Simulation summary

crystal	space group	case	method	result	experimental value
Fe2TiO5	C2/c	-	r2SCAN	mass per unit volume 4.81 g/cc; decomposition energy (negative if stable) 35 meV atom⁻¹; cohesive energy per atom 5.78 eV/atom	density = 4.81 g/cm³ (monoclinic, V3O5 type, single crystal, directly measured density, not X-ray)
AlGaTa4C2	P-6m2, no. 187	-	r2SCAN	bulk modulus K 210 GPa	-
L12 ZnPt3	-	-	PBEsol + SOC	room-temperature resistivity 25.0 μΩ cm	-
SrSnTe2	P4/mmm	holes	HSE06 + SOC	600 K Seebeck coefficient when doped to 1e+18 carriers per cubic centimeter 379 uV/K; 600 K Seebeck coefficient when doped to 1e+19 carriers per cubic centimeter 217 uV/K; 600 K Seebeck coefficient when doped to 1e+20 carriers per cubic centimeter 144 uV/K	-